DFT results

According to r²SCAN+U+rVV10, C2H6MnO6 (P21/c, monoclinic) has an energy above hull of 89 meV/atom and a density of 2.07 g/cm³.

At the r²SCAN+rVV10 level, NaLiZn2Br6 (C2/c) shows an energy above hull of 22 meV/atom, a cohesive energy of 2.79 eV/atom and a density of 3.97 g/cm³.

According to r²SCAN+rVV10, C20H14O2 (P-1, triclinic) has an energy above hull of 198 meV/atom, a cohesive energy of 5.42 eV/atom and a density of 1.43 g/cm³.

At the r²SCAN level, TcSeS (F-43m, cubic) shows an energy above hull of 0.0 meV/atom, a cohesive energy of 4.59 eV/atom and a density of 6.10 g/cm³.

At the r²SCAN level, KCuZnF6 (Imma) shows an energy above hull of 9 meV/atom, a cohesive energy of 3.60 eV/atom and a density of 3.60 g/cm³.

At the r²SCAN level, Li4Ce3YSe8 (R-3m) shows an energy above hull of 7 meV/atom, a cohesive energy of 4.59 eV/atom and a density of 4.87 g/cm³.

According to r²SCAN+rVV10, Sr6As3O (Cmc21, orthorhombic) has an energy above hull of 110 meV/atom, a cohesive energy of 3.92 eV/atom and a density of 3.91 g/cm³.

At the r²SCAN level, Mg4Se3S (Pm-3m, cubic) shows an energy above hull of 24 meV/atom, a cohesive energy of 3.67 eV/atom and a density of 3.84 g/cm³.

At the r²SCAN+rVV10 level, C7H6ClFO3S (P21/c) shows an energy above hull of 292 meV/atom, a cohesive energy of 4.74 eV/atom and a density of 1.77 g/cm³.

At the r²SCAN+rVV10 level, C19H31ClN2O (P1) shows an energy above hull of 109 meV/atom, a cohesive energy of 4.50 eV/atom and a density of 1.25 g/cm³.

According to r²SCAN+rVV10, C20H34N6NiO4 (P-1, triclinic) has an energy above hull of 131 meV/atom, a cohesive energy of 4.53 eV/atom and a density of 1.53 g/cm³.

According to r²SCAN+rVV10, RbBiMnSe3 (P21/m) has an energy above hull of 13 meV/atom, a cohesive energy of 3.41 eV/atom, a density of 5.19 g/cm³ and a formation energy with spin-orbit coupling of -0.870 eV/atom.

At the r²SCAN+rVV10 level, Cs2Li3Br5 (C2/m) shows an energy above hull of 7 meV/atom, a cohesive energy of 3.24 eV/atom and a density of 3.75 g/cm³.

At the r²SCAN+rVV10 level, BaSrCdSb2 (Cmc21, orthorhombic) shows an energy above hull of 0.0 meV/atom, a cohesive energy of 3.30 eV/atom, a density of 5.51 g/cm³ and a formation energy with spin-orbit coupling of -1.080 eV/atom.

According to r²SCAN, TlBS2 (R-3m, rhombohedral) has an energy above hull of 0.0 meV/atom, a cohesive energy of 4.10 eV/atom, a density of 5.42 g/cm³ and a formation energy with spin-orbit coupling of -0.518 eV/atom.

According to r²SCAN+U, K3NpCl6 (P21/c, monoclinic) has an energy above hull of 28 meV/atom and a density of 2.91 g/cm³.

At the r²SCAN+rVV10 level, AgTe (Pnma, orthorhombic) shows an energy above hull of 8 meV/atom, a cohesive energy of 2.89 eV/atom, a density of 7.56 g/cm³ and a formation energy with spin-orbit coupling of -0.046 eV/atom. As measured, it has a density of 7.51 g/cm³ (empressite, 298 K).

According to r²SCAN, HgSnF6 (R-3) has an energy above hull of 0.0 meV/atom, a cohesive energy of 3.42 eV/atom, a density of 5.92 g/cm³ and a formation energy with spin-orbit coupling of -2.287 eV/atom.

According to r²SCAN+rVV10, C4H20N18O2 (P-1) has an energy above hull of 198 meV/atom, a cohesive energy of 4.01 eV/atom and a density of 1.62 g/cm³.

At the r²SCAN+rVV10 level, CsAg2Sc3Te6 (C2/m, monoclinic) shows an energy above hull of 6 meV/atom, a cohesive energy of 4.04 eV/atom, a density of 5.57 g/cm³ and a formation energy with spin-orbit coupling of -1.134 eV/atom.

According to r²SCAN+rVV10, Rb3U2NpTe6 (C2/m, monoclinic) has an energy above hull of 0.0 meV/atom, a cohesive energy of 4.18 eV/atom, a density of 6.16 g/cm³ and a formation energy with spin-orbit coupling of -1.262 eV/atom.

At the r²SCAN level, EuSiN2 (I-42d, tetragonal) shows an energy above hull of 41 meV/atom, a cohesive energy of 5.45 eV/atom and a density of 6.70 g/cm³.

At the r²SCAN level, UPu4O10 (I4/m) shows an energy above hull of 5 meV/atom, a cohesive energy of 6.74 eV/atom, a density of 11.55 g/cm³ and a formation energy with spin-orbit coupling of -3.648 eV/atom.

According to r²SCAN+rVV10, BaVSe3 (P21/m, monoclinic) has an energy above hull of 26 meV/atom, a cohesive energy of 4.51 eV/atom and a density of 5.18 g/cm³.